Calculated properties

1. mullite-type BiMn2O5: r2SCAN+U elastic constant C33 282 GPa, elastic constant C44 80.8 GPa, elastic constant C66 70.5 GPa